[r2SCAN with spin–orbit coupling] Cu2HgGeTe2Se2 in C2, holes (remark: The undoped crystal's own electrons and holes change the coefficient by 10 μV/K or more up to 10¹⁹ per cm³ at 300 K, up to 10²⁰ at 600 K and up to 10²⁰ at 900 K, and the second set's often at heavier doping and lower temperature too. Those values, of which some even have their sign reversed, hang on the overlap, and on giving electrons and holes the same relaxation time. r2SCAN can close a real gap. HSE06 gives these bands a gap of 0.34 eV): peak thermoelectric power factor per relaxation time at 300 K for a thermopower magnitude of 100 μV/K or more = 4.1 ×10¹⁰ W/(m K² s), peak thermoelectric power factor per relaxation time at 600 K for a thermopower magnitude of 100 μV/K or more = 25 ×10¹⁰ W/(m K² s)
[HSE06 with spin–orbit coupling] rock-salt KCl, conduction-band electrons: maximum PF/τ at 300 K = 2.8 ×10¹⁰ W/(m K² s), maximum PF/τ at 600 K = 7.7 ×10¹⁰ W/(m K² s), maximum PF/τ at 900 K = 14 ×10¹⁰ W/(m K² s)
[HSE06 with spin–orbit coupling] CuMg2GaSe4 in I-42m, tetragonal, p-type carriers: peak thermoelectric power factor per relaxation time at 300 K for a thermopower magnitude of 100 μV/K or more = 10 ×10¹⁰ W/(m K² s)
[r2SCAN with spin–orbit coupling] K2PdCl4 in P4/mmm, tetragonal, conduction-band electrons: maximum PF/τ at 300 K = 8.5 ×10¹⁰ W/(m K² s), maximum PF/τ at 600 K = 21 ×10¹⁰ W/(m K² s), maximum PF/τ at 900 K = 28 ×10¹⁰ W/(m K² s)
[HSE06 with spin–orbit coupling] Sr5Bi2OS in P4/mmm, tetragonal, p-type carriers: maximum PF/τ at 300 K = 3.4 ×10¹⁰ W/(m K² s), maximum PF/τ at 600 K = 7.3 ×10¹⁰ W/(m K² s), maximum PF/τ at 900 K = 11 ×10¹⁰ W/(m K² s)
[r2SCAN with spin–orbit coupling] Y6NiBr10 in P-1, triclinic, p-type carriers (remark: The undoped crystal's own electrons and holes change the coefficient by 10 μV/K or more up to 10¹⁹ per cm³ at 600 K and up to 10²⁰ at 900 K, and the second set's often at heavier doping and lower temperature too. Those values, of which some even have their sign reversed, hang on the gap, and on giving electrons and holes the same relaxation time. r2SCAN usually makes a gap too narrow. HSE06 gives these bands a gap of 0.86 eV): maximum PF/τ at 300 K = 7.9 ×10¹⁰ W/(m K² s), maximum PF/τ at 600 K = 11 ×10¹⁰ W/(m K² s), maximum PF/τ at 900 K = 11 ×10¹⁰ W/(m K² s)
[r2SCAN with spin–orbit coupling] MgGeSe2 in P-3m1, trigonal, conduction-band electrons: maximum PF/τ at 300 K = 20 ×10¹⁰ W/(m K² s), maximum PF/τ at 600 K = 75 ×10¹⁰ W/(m K² s), maximum PF/τ at 900 K = 140 ×10¹⁰ W/(m K² s)
[HSE06 with spin–orbit coupling] Zn2AlO2N in Cmc21, orthorhombic, conduction-band electrons: maximum PF/τ at 300 K = 2.2 ×10¹⁰ W/(m K² s), maximum PF/τ at 600 K = 6.1 ×10¹⁰ W/(m K² s), maximum PF/τ at 900 K = 11 ×10¹⁰ W/(m K² s)
[HSE06 with spin–orbit coupling] RhSbSe in P213, holes: maximum PF/τ at 300 K = 25 ×10¹⁰ W/(m K² s), maximum PF/τ at 600 K = 64 ×10¹⁰ W/(m K² s), maximum PF/τ at 900 K = 92 ×10¹⁰ W/(m K² s)
[r2SCAN with spin–orbit coupling] pyrochlore La2Hf2O7, p-type carriers: maximum PF/τ at 300 K = 16 ×10¹⁰ W/(m K² s), maximum PF/τ at 600 K = 27 ×10¹⁰ W/(m K² s), maximum PF/τ at 900 K = 30 ×10¹⁰ W/(m K² s)
[HSE06 with spin–orbit coupling] BaZn2Sb2 in Pnma, orthorhombic, p-type carriers: peak thermoelectric power factor per relaxation time at 300 K for a thermopower magnitude of 100 μV/K or more = 2.1 ×10¹⁰ W/(m K² s), peak thermoelectric power factor per relaxation time at 600 K for a thermopower magnitude of 100 μV/K or more = 7.9 ×10¹⁰ W/(m K² s), peak thermoelectric power factor per relaxation time at 900 K for a thermopower magnitude of 100 μV/K or more = 19 ×10¹⁰ W/(m K² s)
[HSE06 with spin–orbit coupling] Cs3BP2 in C2/c, electrons: maximum PF/τ at 300 K = 11 ×10¹⁰ W/(m K² s), maximum PF/τ at 600 K = 28 ×10¹⁰ W/(m K² s), maximum PF/τ at 900 K = 37 ×10¹⁰ W/(m K² s)